Computed values

DFT (PBEsol) gives In₂Sr (space group P6₃/mmc) a calculated electronic band gap of 0.00 eV. GW (G0W0@r2SCAN) gives Sc₄O₇H₃F (space group Pm) a calculated electronic band gap of 7.62 eV.